Computed values

Q: What does r2SCAN give for TmHg3 (space group P63/mmc)?
A: The absorption of a small sphere in water (400 to 700 nm) is 20 μm²/μm³ and the absorption of a small sphere in water (700 to 1350 nm) is 3.0 μm²/μm³.

Task: estimate the r²SCAN+rVV10 shifted to the HSE06 gap result for K3Tl3PbBr8 (space group R-3m).
Answer: refractive index at 589 nm (across c) 1.95 and refractive index at 589 nm (along c) 1.97

Task: estimate the r2SCAN result for ThCr2Si2-type KNi2Se2.
Answer: nearest neighbours (Ni–Se) 2.39 Å and nearest neighbours (K–Se) 3.37 Å

Task: estimate the r²SCAN+rVV10 with HSE06 band edges result for ML α-In2Se3 (octahedral In down) supported on 1T-TaSe2 (remark: this method failed a lab check: a barrier's change between two contacts, against spectra).
Answer: electron barrier -0.115 eV and hole barrier 1.653 eV

Q: What does HSE06 give for TlAsO2 (space group Cc)?
A: The computed band gap is 3.17 eV.

Task: estimate the HSE06 + spin-orbit coupling result for electrons in C6H6BrCdNO3 (space group P-1).
Answer: Seebeck coefficient at 600 K (doping 1e+18 per cm³) -713 μV/K, Seebeck coefficient at 600 K (doping 1e+19 per cm³) -514 μV/K, Seebeck coefficient at 600 K (doping 1e+20 per cm³) -315 μV/K and Seebeck coefficient at 600 K (doping 1e+21 per cm³) -110 μV/K

Task: estimate the r2SCAN result for Ni3IrSi2 (space group Pmc21).
Answer: interband ε2 (0.5 eV) 24, interband ε2 (0.75 eV) 36, interband ε2 (1 eV) 39, interband ε2 (1.25 eV) 30, interband ε2 (1.5 eV) 27 and interband ε2 (2 eV) 18

Q: What does r2SCAN give for La2Nb2O5Se2 (space group I4/mmm)?
A: The magnetisation is 0.083 T and the spin polarisation at Fermi level is 54 %.

Q: What does r²SCAN+rVV10 give for Pd3P2Se6S2 (space group P-3m1)?
A: The vibrational free energy (50 K) is 36 meV/atom, the vibrational free energy (100 K) is 32 meV/atom, the vibrational free energy (200 K) is 12 meV/atom, the vibrational free energy (298 K) is -18 meV/atom, the vibrational free energy (600 K) is -152 meV/atom and the vibrational free energy (1000 K) is -388 meV/atom.

Q: What does HSE06 give for C16H12N4O22Rb2U (space group P-1)?
A: The computed least direct gap is 4.11 eV, the computed band gap with spin-orbit coupling is 4.02 eV and the computed least direct gap with spin-orbit coupling is 4.03 eV.

Q: What does r²SCAN+D3(BJ) give for Lu2PbBr2 (space group R-3m) (on the lattice of Lu2PbCl2)?
A: The lowest optical phonon at the zone centre (negative if imaginary) is 76.23 cm⁻¹.

Q: What does r²SCAN+rVV10 give for the 2D heterostructure PbI2/BiOI?
A: The binding energy is 9.38 meV/Å² and the spacing is 3.77 Å.

Q: What does r2SCAN give for NiInO3 (space group Pnma)?
A: The elongation of the equilibrium shape is 1.01, the flatness of the equilibrium shape is 1.16, the mean surface energy of the equilibrium shape is 1.331 J/m², the formation energy of a 5 nm particle is -1.305 eV per atom and the sphericity of the equilibrium shape is 0.92.

Q: What does r2SCAN give for Sc6Pt5Sn (space group P2/m)?
A: The states at the Fermi level per eV per atom of its element (Sc 3d) is 0.54, the states at the Fermi level per eV per atom of its element (Pt 5d) is 0.22, the states at the Fermi level per eV per atom of its element (Sn 5s) is 0.043 and the states at the Fermi level per eV per atom of its element (Sn 5p) is 0.31.

Q: What does r2SCAN give for Sr2SnO4 (space group Pbam) (at 300 K)?
A: The median free path (heat carriers) is 54 nm, the median speed (heat carriers) is 3.0 km/s and the median lifetime (heat carriers) is 16 ps.

Task: estimate the r²SCAN+rVV10 result for the (001) face of ZrSnO4 (space group I41/a).
Answer: surface ionization energy 7.72 eV

Q: What does r²SCAN+rVV10 give for La4Ni3Bi8 (space group P-4m2)?
A: The plasma frequency is 3.56 eV, the rms Fermi velocity is 4.63 ×10⁵ m/s, the resistivity times mean free path is 20.4 ×10⁻¹⁶ Ω m², the lowest plasma frequency is 1.04 eV, the highest plasma frequency is 4.29 eV and the resistivity times mean free path along best axis is 14.1 ×10⁻¹⁶ Ω m².

Q: What does r²SCAN+rVV10 give for PtSi2P4 (space group P2/m)?
A: The density is 4.67 g/cm³, the energy above competing phases is 102 meV/atom, the cohesive energy is 4.62 eV/atom and the states at Fermi level is 0.13 per eV per atom.

Task: estimate the r2SCAN result for tetragonal strontium tungstate (at 600 K).
Answer: frequency below which heat is carried (50%) 49 cm-1 and frequency below which heat is carried (90%) 288 cm-1

Q: What does PBEsol give for Ti2Ag3 (space group C2/m)?
A: The bulk modulus is 124 GPa.

Task: estimate the r2SCAN result for Sr2NiZn6 (space group P-3m1).
Answer: mean Bader charge (Sr) 1.30 e, mean Bader charge (Ni) -0.65 e and mean Bader charge (Zn) -0.33 e

Task: estimate the r2SCAN result for DyCoGa5 (space group P4/mmm).
Answer: resistivity times mean free path along worst axis 28.6 ×10⁻¹⁶ Ω m²

Task: estimate the r²SCAN+rVV10 with HSE06 band edges result for a Se atom occupying a Te lattice site (Se(Te)) in ZrGeTe4 (space group Cmc21) (site 4a at 0 0.22 0.42, in the growth that favours it most).
Answer: formation energy with Fermi level at valence band top (charge 0) 0.04 eV

Q: What does r2SCAN give for Ti4VC4 (space group C2/m)?
A: The energy of formation is -0.88 eV/atom.